Simulation summary

DFT (r2SCAN) gives Sr₂MgPt₄In₃ (P4̄m2, tetragonal) a 5d orbital population per Pt atom (occupied states) of 9.2, an E_F-referenced center of mass of the occupied Pt 5d partial DOS of -3.07 eV, a 5s orbital population per In atom (occupied states) of 1.4, an E_F-referenced center of mass of the occupied In 5s partial DOS of -5.96 eV, a 5p orbital population per In atom (occupied states) of 2.4 and an E_F-referenced center of mass of the occupied In 5p partial DOS of -3.02 eV. DFT (r2SCAN) predicts that RhIrCu (P6₃mc, hexagonal) has a 4d orbital population per Rh atom (occupied states) of 8.2, an E_F-referenced center of mass of the occupied Rh 4d partial DOS of -3.07 eV, a 5d orbital population per Ir atom (occupied states) of 7.9, an E_F-referenced center of mass of the occupied Ir 5d partial DOS of -3.70 eV, a 3d orbital population per Cu atom (occupied states) of 9.7 and an E_F-referenced center of mass of the occupied Cu 3d partial DOS of -2.80 eV. r2SCAN+U gives U₂NpO₆ (P3̄m1, trigonal) a 6d orbital population per U atom (occupied states) of 1.4, a U 6d-band center vs. VBM (occupied states) of -5.31 eV, a 5f orbital population per U atom (occupied states) of 2.7, a U 5f-band center vs. VBM (occupied states) of -1.39 eV, a 6d orbital population per Np atom (occupied states) of 1.3 and a Np 6d-band center vs. VBM (occupied states) of -5.18 eV. DFT (r2SCAN) gives Ag₁₅ZnIn₄ (P4/mmm, tetragonal) a 5p orbital population per In atom (occupied states) of 2.6 and an E_F-referenced center of mass of the occupied In 5p partial DOS of -3.36 eV. DFT (r2SCAN) gives ordered Sr₀.₅Ca₀.₅PtGa (P3̄m1, trigonal) a 5d orbital population per Pt atom (occupied states) of 9.2, an E_F-referenced center of mass of the occupied Pt 5d partial DOS of -3.27 eV, a 4s orbital population per Ga atom (occupied states) of 1.5, an E_F-referenced center of mass of the occupied Ga 4s partial DOS of -6.51 eV, a 4p orbital population per Ga atom (occupied states) of 2.4 and an E_F-referenced center of mass of the occupied Ga 4p partial DOS of -2.75 eV. DFT (r2SCAN) gives Na₂HgGaF₈ (Cmmm, orthorhombic) a 5d orbital population per Hg atom (occupied states) of 9.5, a Hg 5d-band center vs. VBM (occupied states) of -4.68 eV, a 4s orbital population per Ga atom (occupied states) of 0.4, a Ga 4s-band center vs. VBM (occupied states) of -4.91 eV, a 4p orbital population per Ga atom (occupied states) of 0.5 and a Ga 4p-band center vs. VBM (occupied states) of -2.82 eV. DFT (r2SCAN) gives Ni₆Cu₂Ga (P4₂/mnm, tetragonal) a 3d orbital population per Ni atom (occupied states) of 8.9, an E_F-referenced center of mass of the occupied Ni 3d partial DOS of -1.85 eV, a 3d orbital population per Cu atom (occupied states) of 9.7, an E_F-referenced center of mass of the occupied Cu 3d partial DOS of -3.17 eV, a 4s orbital population per Ga atom (occupied states) of 1.3 and an E_F-referenced center of mass of the occupied Ga 4s partial DOS of -7.65 eV. r2SCAN+rVV10 gives PaNI (R3̄m, rhombohedral) a 5p orbital population per I atom (occupied states) of 5.1 and an I 5p-band center vs. VBM (occupied states) of -3.55 eV. r2SCAN+U predicts that BeNiGe2O6 (C2/c) has a 3d orbital population per Ni atom (occupied states) of 8.2, a Ni 3d-band center vs. VBM (occupied states) of -2.36 eV, a 4s orbital population per Ge atom (occupied states) of 0.5, a Ge 4s-band center vs. VBM (occupied states) of -7.73 eV, a 4p orbital population per Ge atom (occupied states) of 1.0 and a Ge 4p-band center vs. VBM (occupied states) of -4.55 eV. DFT (r2SCAN) gives Sr2AuGa4Ge3 (P-4m2) a 5d orbital population per Au atom (occupied states) of 9.6, an E_F-referenced center of mass of the occupied Au 5d partial DOS of -5.02 eV, a 4s orbital population per Ga atom (occupied states) of 1.3, an E_F-referenced center of mass of the occupied Ga 4s partial DOS of -6.49 eV, a 4p orbital population per Ga atom (occupied states) of 2.2 and an E_F-referenced center of mass of the occupied Ga 4p partial DOS of -3.89 eV. DFT (r2SCAN) predicts that Ca₆ZnAl (I4/mmm, tetragonal) has a 3d orbital population per Zn atom (occupied states) of 10, an E_F-referenced center of mass of the occupied Zn 3d partial DOS of -7.19 eV, a 3p orbital population per Al atom (occupied states) of 3.6 and an E_F-referenced center of mass of the occupied Al 3p partial DOS of -1.18 eV. DFT (r2SCAN) predicts that Pt4Ge3Si (Pm) has a 3p orbital population per Si atom (occupied states) of 2.7 and an E_F-referenced center of mass of the occupied Si 3p partial DOS of -5.08 eV. DFT (r2SCAN) gives Pt₅CuZn₆ (P2/m, monoclinic) a 5d orbital population per Pt atom (occupied states) of 9.3, an E_F-referenced center of mass of the occupied Pt 5d partial DOS of -3.56 eV, a 3d orbital population per Cu atom (occupied states) of 9.8, an E_F-referenced center of mass of the occupied Cu 3d partial DOS of -3.17 eV, a 3d orbital population per Zn atom (occupied states) of 10 and an E_F-referenced center of mass of the occupied Zn 3d partial DOS of -7.57 eV. r2SCAN+rVV10 gives Ba2Au3InBi4 (P-4m2) a 5p orbital population per Ba atom (occupied states) of 6.0, an E_F-referenced center of mass of the occupied Ba 5p partial DOS of -14.46 eV, a 5d orbital population per Au atom (occupied states) of 9.7, an E_F-referenced center of mass of the occupied Au 5d partial DOS of -4.72 eV, a 5s orbital population per In atom (occupied states) of 1.4 and an E_F-referenced center of mass of the occupied In 5s partial DOS of -5.36 eV. r2SCAN+rVV10 predicts that C₁₆H₃₂CuN₁₄O₆ (P1̄, triclinic) has a 2p orbital population per N atom (occupied states) of 3.3, a N 2p-band center vs. VBM (occupied states) of -5.47 eV, a 1s orbital population per H atom (occupied states) of 0.6 and a H 1s-band center vs. VBM (occupied states) of -6.59 eV. DFT (r2SCAN) gives TaFeIrZn (F4̄3m, cubic) a 3d orbital population per Zn atom (occupied states) of 9.9 and an E_F-referenced center of mass of the occupied Zn 3d partial DOS of -7.31 eV.